DFT results

compound & space group & theory & result \\
\hline
Fe$_4$Rh & I4/m, No. 87 & PBEsol & volume of the unit cell 118.1 Å³; number of formula units Z 2 \\
ordered Ga$_{0.5}$Al$_{1.5}$NAs & P3m1, No. 156 & PBEsol & volume of the unit cell 129.7 Å³; number of atoms in the cell 8 \\
gold(III) oxide & Fdd2, No. 43 & PBEsol & unit cell volume (Z = 8) 536.2 Å³; volume per atom 13.41 Å³ \\
FeGa$_2$Se$_4$ & I$\bar{4}$2m, No. 121 & PET-OMat-S (machine-learned potential) & unit-cell volume 347.9 Å³; number of formula units Z 2 \\
PdS$_8$Ti$_4$ & C2/m, No. 12 & r2SCAN & cell volume V 481.0 Å³; number of formula units Z 2 \\
C$_3$NZr$_4$ & Pm$\bar{3}$m, No. 221 & r2SCAN & unit-cell volume (8 atoms) 102.5 Å³ \\
α-silicon nitride & - & PBEsol & volume of the conventional unit cell 295.0 Å³; number of formula units Z 4; volume per atom 10.54 Å³ \\
lanthanum oxytelluride & I4/mmm, No. 139 & r2SCAN+D4 & unit-cell volume 222.2 Å³; number of atoms in the cell 10; volume per atom 22.22 Å³ \\